Calculated properties

According to r²SCAN+U, Li2FeV(P2O7)2 in P1 has a Curie temp. of 5.8 K, a T_ord (mean field) of 10 K and a TCW of -13 K.
According to r²SCAN, Mn₂Pd₉In in #123 has a ħω_p of 4.28 eV, a root-mean-square Fermi velocity of 3.74 ×10⁵ m/s, a λ × ρ0 of 12.5 ×10⁻¹⁶ Ω m², a lowest free-carrier plasma energy of 3.63 eV, a maximum plasma energy ħω_p of 4.57 eV and a figure of merit ρλ along the optimal transport axis of 10.8 ×10⁻¹⁶ Ω m².